Computed values

At the GGA-PBEsol level, ScLiK2I2Br4 (I4/m) shows a unit cell volume of 617.0 Å³, a number of formula units Z of 2 and a volume per atom of 30.85 Å³. According to r²SCAN, CrAl4 intermetallic (I4/m) has a unit cell volume (Z = 2) of 150.3 Å³ and a volume per atom of 15.03 Å³. According to r²SCAN, YIr2Si2 (yttrium iridium silicide) (I4/mmm) has a unit cell volume (Z = 2) of 163.9 Å³. According to r²SCAN, rock-salt HfN (Fm-3m) has a unit cell volume of 92.66 Å³ and a number of atoms in the cell of 8. According to r²SCAN, CaCuSe2 (P4/mmm) has a unit cell volume of 91.89 Å³, a number of formula units Z of 1 and a volume per atom of 22.97 Å³. According to r2SCAN+rVV10, KLiTe (potassium lithium telluride) (P4/nmm) has a unit cell volume (Z = 2) of 176.6 Å³. At the r²SCAN level, Zr4CuAs (zirconium copper arsenide) (P4/mcc) shows a unit cell volume (12 atoms) of 234.5 Å³. At the PET-OMat-S (machine-learned potential) level, Ag2GeSSe2 (Cmc21) shows a unit cell volume (24 atoms) of 603.9 Å³. At the r2SCAN+rVV10 level, Sn2SbO6 (P21/c) shows a unit cell volume of 883.4 Å³ and a number of atoms in the cell of 72. According to r2SCAN+rVV10, Y2O2Te (I4/mmm) has a unit cell volume of 189.5 Å³, a number of formula units Z of 2 and a volume per atom of 18.95 Å³. According to r2SCAN+rVV10, Cr3Si-type PtV3 has a unit cell volume (Z = 2) of 108.6 Å³. At the GGA-PBE level, alpha-CsHF2 (I4/mcm) shows a unit cell volume (Z = 4) of 311.2 Å³. According to r²SCAN, Y2MgSnO6 (P21/c) has a unit cell volume (20 atoms) of 238.8 Å³ and a volume per atom of 11.94 Å³. At the GGA-PBEsol level, CuAl2 intermetallic (I4/mmm) shows a unit cell volume of 85.63 Å³ and a number of atoms in the cell of 6. At the MACE-MPA-0 (machine-learned potential) level, CaB6 (calcium boride) (Pm-3m) shows a unit cell volume of 70.41 Å³ and a number of formula units Z of 1. According to GGA-PBE, CuAu-ordered Ga2AsP (P-4m2) has a unit cell volume of 88.90 Å³ and a number of formula units Z of 1.